Ca6Pb2NCl [Fm-3m, cubic] by r2SCAN+rVV10 => electron DOS mass m_de 0.33 mₑ, effective conduction band density of states (300 K) 4.8e+18 cm⁻³, energy separation to the next conduction band 0.00 eV, hole mass 0.085 mₑ, m*_DOS,h 0.27 mₑ, effective density of states at the valence band edge at 300 K 3.5e+18 cm⁻³
Ho on InGaP2(110) by r2SCAN with HSE06 band edges (remark: this method failed a lab check: a barrier's change between two contacts on one III–V crystal; this method failed a lab check: a barrier's change between two nitrides or other such compounds on Si or Ge; 4f levels left out) => φ_Bn 1.05 eV, φ_Bp 0.69 eV
barium palladium tantalum oxide Ba2PdTaO6 [Fm-3m, cubic] by r²SCAN => spectral position of the reflectivity minimum 420 nm, reflectivity at the dip wavelength 13 %
Ra2MgTeO6 [Fm-3m, cubic] by r²SCAN => energy above hull (E_hull) 0.0 meV per atom, cohesive energy E_c 4.81 eV per atom, mass density 8.20 g cm⁻³, formation energy per atom including spin-orbit coupling -2.401 eV per atom